1. ScHfW3C5 (Pmn21, No. 31): DFT-r2SCAN shear modulus 205 GPa, Young's modulus 506 GPa
2. LiIr3O6 (Pnnm, No. 58): DFT-r2SCAN shear modulus 105 GPa, Young's modulus 277 GPa
3. LaScPd2Ga2 (P-3m1, No. 164): DFT-r2SCAN shear modulus 17.9 GPa, Young's modulus 50.4 GPa, Poisson ratio 0.41, density 7.40 g/cm³, hydrostatic bulk modulus 89.0 GPa, universal anisotropy index 7.4
4. CaNi2P2 (I4/mmm, No. 139): DFT-r2SCAN shear modulus 81.7 GPa, Young's modulus 201 GPa, Poisson ratio 0.23, density 5.17 g/cm³, hydrostatic bulk modulus 125 GPa, universal anisotropy index 0.27
5. Re4OsC (R-3m, No. 166): DFT-r2SCAN shear modulus 185 GPa, Young's modulus 481 GPa
6. W3Mo4Cr (P4/mmm, No. 123): DFT-r2SCAN shear modulus 132 GPa, Young's modulus 340 GPa, Poisson ratio 0.28, density 13.4 g/cm³, hydrostatic bulk modulus 263 GPa, universal anisotropy index 0.19
7. Sc3Zn2Al (P4/mmm, No. 123): DFT-r2SCAN shear modulus 48.1 GPa, Young's modulus 121 GPa, Poisson ratio 0.26, density 4.32 g/cm³, hydrostatic bulk modulus 82.3 GPa, universal anisotropy index 2.8
8. C11H10N2 (P-1, No. 2): r²SCAN+rVV10 shear modulus 5.2 GPa, Young's modulus 13.6 GPa, Poisson ratio 0.31, density 1.33 g/cm³, hydrostatic bulk modulus 10.9 GPa, universal anisotropy index 6.3
9. BaMg9Pd3 (C2/m, No. 12): DFT-r2SCAN shear modulus 19.2 GPa, Young's modulus 51.1 GPa, Poisson ratio 0.33, density 4.03 g/cm³, hydrostatic bulk modulus 48.9 GPa, universal anisotropy index 1.9
10. Ba4Fe3Ti(SO4)8 (P-1): r²SCAN+U shear modulus 27 GPa, Young's modulus 66 GPa
11. EuCu5In (R-3m, No. 166): DFT-r2SCAN shear modulus 38.4 GPa, Young's modulus 102 GPa, Poisson ratio 0.33, density 8.76 g/cm³, hydrostatic bulk modulus 97.0 GPa, universal anisotropy index 0.23
12. Zr6Ir7Al16 (Fm-3m, No. 225): DFT-r2SCAN shear modulus 96.4 GPa, Young's modulus 243 GPa, Poisson ratio 0.26, density 8.32 g/cm³, hydrostatic bulk modulus 170 GPa, universal anisotropy index 0.20
13. Zr6RhIn2 (P-62m): DFT-r2SCAN shear modulus 49.5 GPa, Young's modulus 129 GPa, Poisson ratio 0.30, density 7.37 g/cm³, hydrostatic bulk modulus 108 GPa, universal anisotropy index 0.08
14. bismuth monoselenide (R-3m, No. 166): r²SCAN+D4 shear modulus 11 GPa, Young's modulus 30 GPa
15. rocksalt mercury telluride: r²SCAN+rVV10 shear modulus 19 GPa, Young's modulus 52 GPa [lab value: HgTe (F-43m): shear modulus = 14.6 GPa (290 K, Hill average from single-crystal stiffnesses), Young's modulus = 39.4 GPa (290 K, Hill average from single-crystal stiffnesses)]
16. Co3Si (Fm-3m, No. 225): DFT-r2SCAN shear modulus 103 GPa, Young's modulus 267 GPa, Poisson ratio 0.30, density 7.99 g/cm³, hydrostatic bulk modulus 226 GPa, universal anisotropy index 1.2
17. barium hexafluorogermanate (R-3, No. 148): DFT-r2SCAN shear modulus 27.8 GPa, Young's modulus 69.1 GPa, Poisson ratio 0.24, density 4.93 g/cm³, hydrostatic bulk modulus 43.9 GPa, universal anisotropy index 0.64 [lab value: BaGeF6 (R-3m): density = 4.56 g/cm³]
18. Mg2PdCu2 (R-3m): DFT-r2SCAN shear modulus 35.8 GPa, Young's modulus 95.3 GPa, Poisson ratio 0.33, density 6.38 g/cm³, hydrostatic bulk modulus 92.4 GPa, universal anisotropy index 3.9
19. TiTaNiPd (P4mm, No. 99): DFT-r2SCAN shear modulus 79.5 GPa, Young's modulus 209 GPa, Poisson ratio 0.32, density 11 g/cm³, hydrostatic bulk modulus 190 GPa, universal anisotropy index 0.48
20. Hf2V2C3 (C2/m, No. 12): DFT-r2SCAN shear modulus 152 GPa, Young's modulus 368 GPa, Poisson ratio 0.21, density 9.73 g/cm³, hydrostatic bulk modulus 215 GPa, universal anisotropy index 0.31
21. RhPd3Si4 (Pm, No. 6): DFT-r2SCAN shear modulus 76.3 GPa, Young's modulus 200 GPa, Poisson ratio 0.31, density 7.66 g/cm³, hydrostatic bulk modulus 174 GPa, universal anisotropy index 1.1
22. Gd2Au3In5 (Cmc21, No. 36): DFT-r2SCAN shear modulus 36 GPa, Young's modulus 95 GPa
23. SrCd2Sb2 (P-3m1): r²SCAN+rVV10 shear modulus 21.3 GPa, Young's modulus 55.0 GPa, Poisson ratio 0.29, density 6.11 g/cm³, hydrostatic bulk modulus 44.2 GPa, universal anisotropy index 0.53
24. KTi(SO4)2·H2O (P21/m, No. 11): r²SCAN+U shear modulus 24.3 GPa, Young's modulus 60.5 GPa, Poisson ratio 0.25, density 2.74 g/cm³, hydrostatic bulk modulus 34.6 GPa, universal anisotropy index 1.2